Simulation summary

| compound | symmetry | system | theory | mean abs. μ_spin in Co spheres [μB] | mean abs. μ_spin in Ni spheres [μB] |
|---|---|---|---|---|---|
| Ca2Ni0.5Co0.5WO6 | P21/c | random-alloy phase | r2SCAN+U | 2.61 | 1.71 |